When iridium diselenide (P3̄m1) is calculated with r2SCAN, the total magnetic moment per formula unit is 0.00 μB.
When AgCd3Zr3F20 (P63/m) is calculated with r2SCAN, the total magnetic moment per formula unit is 0.00 μB.
When CsMoO2F3 (Imma) is calculated with r2SCAN, the total magnetic moment per formula unit is 0.00 μB.
We ran r2SCAN on Bi3Se4 (R-3m) and found that its total magnetic moment per formula unit is 0.00 μB.
When NiTiP (Pnma) is calculated with r²SCAN+rVV10, the total magnetic moment per formula unit is 0.00 μB.
We ran r2SCAN on Nb8Mo6O7 (P4/mmm) and found that its total magnetic moment per formula unit is 0.00 μB.
We ran r2SCAN on Sn₃AlNi₁₂ (P4/mmm) and found that its total magnetic moment per formula unit is 1.35 μB.
We ran BEEF-vdW on uranium tetraboride (P4/mbm) (remark: in its own antiferromagnetic order) and found that its total magnetic moment per formula unit is 0.00 μB.
We ran r2SCAN on Al₂SiTe (Pna2₁) and found that its total magnetic moment per formula unit is 0.00 μB.
We ran r²SCAN+rVV10 on PuTl₄Se₄ (C2/m) and found that its total magnetic moment per formula unit is 4.00 μB.
We ran r2SCAN on NiLuAs (F4̄3m) and found that its total magnetic moment per formula unit is 0.00 μB.
When perovskite-type Rh₃LaB is calculated with LDA, the total magnetic moment per formula unit is 0.00 μB.
We ran r2SCAN on ThMnSiO (P4/nmm) and found that its total magnetic moment per formula unit is 0.00 μB.
When AuMnSc₂C (P4/mmm) is calculated with HSE03 (remark: not the ground state; doubtful), the total magnetic moment per formula unit is 3.31 μB.
When Al₈Mg₈LaSr₂CsN₁₆ (I4/m) is calculated with r2SCAN, the total magnetic moment per formula unit is 0.00 μB.
We ran r2SCAN on InZnNaSeS₂ (R3m) and found that its total magnetic moment per formula unit is 0.00 μB.